According to DFT (LDA), In6TiHfSc4 (I4/mmm, tetragonal) has a magnetic moment of 0.10 μB per formula unit.
At the PBEsol+U level, CoFeSc2O6 (R3, rhombohedral) (remark: other calculations of this phase find no net moment) shows a net magnetisation of 6.97 μB per formula unit.
At the DFT-PBE level, PdPtFe2 (P4/mmm, tetragonal) shows a total magnetic moment per formula unit of 6.58 μB.
At the r2SCAN+D4 level, TaTe2 (P-1) shows a total magnetic moment of 0.00 μB/formula unit.